Calculated properties

Formula  Symmetry  Case  Theory  Result
CaTi2O4-type magnesium chromite  -  -  BEEF-vdW  elastic stiffness constant C33 333 GPa; elastic stiffness constant C44 113 GPa; elastic stiffness constant C66 109 GPa
hexagonal silver hydrogen fluoride  #194  -  DFT (PBEsol)  elastic stiffness constant C33 66.90 GPa; elastic stiffness constant C44 3.58 GPa; isotropic Poisson ratio (VRH) 0.461; polycrystalline P-wave velocity 3.388 km/s
cubic AuIn2  #225  -  DFT (r2SCAN)  elastic stiffness constant C33 91.4 GPa; elastic stiffness constant C44 24.5 GPa; elastic stiffness constant C66 24.5 GPa
trigonal PbBiPO6  #149  on the lattice of BaBiPO6  DFT (PBEsol)  elastic stiffness constant C33 94.24 GPa; elastic stiffness constant C44 21.01 GPa; isotropic Poisson ratio (VRH) 0.330; polycrystalline P-wave velocity 4.182 km/s; polycrystalline shear wave velocity 2.106 km/s; ΘD (elastic) 288.1 K
hexagonal CaTl2As2  #194  -  DFT (PBEsol)  elastic stiffness constant C33 75.47 GPa; elastic stiffness constant C44 18.98 GPa; isotropic Poisson ratio (VRH) 0.275; polycrystalline P-wave velocity 3.212 km/s; polycrystalline shear wave velocity 1.791 km/s; ΘD (elastic) 195.9 K
trigonal sodium fluorotitanate  #162  on the lattice of Na2ZrF6  DFT (PBEsol)  elastic stiffness constant C33 59.85 GPa; elastic stiffness constant C44 19.93 GPa; isotropic Poisson ratio (VRH) 0.230; polycrystalline P-wave velocity 4.398 km/s; polycrystalline shear wave velocity 2.605 km/s; ΘD (elastic) 356.2 K
tetragonal KNaLi2Se2  #99  -  DFT (PBEsol)  elastic stiffness constant C33 35.31 GPa; elastic stiffness constant C44 13.23 GPa; isotropic Poisson ratio (VRH) 0.267; polycrystalline P-wave velocity 4.040 km/s; polycrystalline shear wave velocity 2.277 km/s; ΘD (elastic) 269.5 K
LaIrGe2Sn  I4mm  -  rev-vdW-DF2  elastic stiffness constant C33 140.4 GPa; elastic stiffness constant C44 22.53 GPa; isotropic Poisson ratio (VRH) 0.340; polycrystalline P-wave velocity 3.931 km/s; polycrystalline shear wave velocity 1.935 km/s; ΘD (elastic) 228.9 K